Simulation summary

When CoRu [No. 194] is calculated with r²SCAN (remark: other calculations of this phase find no net moment), the total spin moment is 2.23 μB/formula unit.
When CrSn4Ti2 [No. 64] is calculated with r²SCAN, the net magnetic moment is 0.00 μB/formula unit.
We ran r²SCAN on InTaTi2 [No. 123] and found that its net moment is 0.00 μB/formula unit.
When Cu2O5Ru [No. 2] is calculated with r²SCAN, the total magnetic moment is 0.00 μB/formula unit.
We ran HSE06 on Co3Pt4Cu [P4/mmm] (remark: doubtful: the cells may be in different spin or electronic states, so their differences needn't come from the stated change) and found that its net magnetisation per formula unit is 7.71 Bohr magnetons.
We ran PBEsol on LaS12Sr8Te4Y7 [No. 160] and found that its magnetic moment is 0.00 μB/formula unit.
We ran r2SCAN+rVV10 on La3Mg7In4 [C2/m] and found that its total magnetic moment is 0.00 μB per formula unit.
We ran r²SCAN on MnNi4Pd3 [No. 71] (remark: another spin order may be lower) and found that its magnetic moment per formula unit is 8.07 μB.